Simulation summary

r2SCAN+rVV10 run on Ga3AsTe2Se (Cm) finished: volume of the conventional unit cell = 376.5 Å³, number of atoms in the cell = 14
DFT-r2SCAN run on Re4Al6La6Sr6Ba3O35 (Immm, No. 71) finished: unit cell volume = 1534 Å³, number of formula units Z = 2
AM05 run on CuMoTi2 (Fm-3m, No. 225) finished: unit-cell volume = 232.1 Å³, number of formula units Z = 4
PET-MAD-S 1.6 (machine-learned potential) run on GaAl3As2Sb2 (Pmm2, No. 25) finished: volume of the conventional unit cell (8 atoms) = 208.2 Å³, volume per atom = 26.02 Å³
DFT-r2SCAN run on La2OTeS (Ima2, No. 46) finished: unit cell volume = 514.2 Å³, number of formula units Z = 4
vdW-DF2 run on monoclinic Ni3Ta finished: volume of the conventional unit cell = 212.0 Å³, number of atoms in the cell = 16, volume per atom = 13.25 Å³
r2SCAN+D3(BJ)-ATM run on In2AgNaS2Te2 (C2, No. 5) finished: volume of the conventional unit cell = 469.1 Å³, number of formula units Z = 2
DFT-PBE run on ThCr2Si2-type PrCo2Si2 (I4/mmm) (remark: doubtful: the cell may not be fully relaxed) finished: unit cell volume = 153.8 Å³, number of atoms in the cell = 10
MACE-MPA-0 (machine-learned potential) run on YGaP2 (P3m1, No. 156) finished: unit cell volume = 103.6 Å³, number of atoms in the cell = 4, volume per atom = 25.91 Å³
MACE-MPA-0 (machine-learned potential) run on Sn3Pb3Si2 (P3m1) finished: volume of the conventional unit cell = 271.2 Å³, number of formula units Z = 1
optB88-vdW run on Hf4AsC2S (P-6m2, No. 187) finished: conventional cell volume = 123.5 Å³, number of atoms in the cell = 8
r2SCAN-L run on Ba2HgS5 (Pnma) finished: unit cell volume = 893.8 Å³, number of formula units Z = 4
DFT-r2SCAN run on In2NdCaAs3 (P3m1, No. 156) finished: conventional cell volume (Z = 1) = 191.1 Å³
DFT-PBEsol run on SiGe (I-4m2) finished: unit cell volume (4 atoms) = 66.47 Å³
r2SCAN+U run on Fe3NaO5 (Cmcm, No. 63) finished: unit cell volume = 375.5 Å³, number of formula units Z = 4
DFT-r2SCAN run on CoK2H7 (P6_3mc, No. 186) finished: unit-cell volume (20 atoms) = 237.2 Å³, volume per atom = 11.86 Å³